{"formula": "Cu4FeS5", "sg": "Imm2, no. 44", "xc": "PBE", "net magnetic moment [μB/formula unit]": 0.00}
{"formula": "MnFe3", "sg": "P4/mmm", "xc": "PBEsol", "remark": "other calculations of this phase find no net moment", "magnetic moment per formula unit [μB]": 7.19}
{"formula": "AgAl4", "sg": "R-3m, no. 166", "xc": "r2SCAN", "magnetic moment per formula unit [μB]": 0.00}
{"formula": "Y2PdAu", "sg": "Fm-3m", "xc": "r2SCAN", "total magnetic moment [μB/formula unit]": 0.00}
{"formula": "Be2GeSiN4", "sg": "Pc", "xc": "r2SCAN", "magnetic moment [μB/formula unit]": 0.00}
{"formula": "NdMg2Ru", "sg": "Cmcm, no. 63", "xc": "r2SCAN", "remark": "4f moments left out", "total spin moment per formula unit [μB]": 0.00}
{"formula": "Mn2Fe3NiGe2", "sg": "P-4m2, no. 115", "xc": "r2SCAN", "total magnetic moment [μB/formula unit]": 2.09}
{"formula": "RuNiPt4", "sg": "Amm2", "xc": "HISS", "remark": "another spin order may be lower", "net moment [μB/formula unit]": 5.45}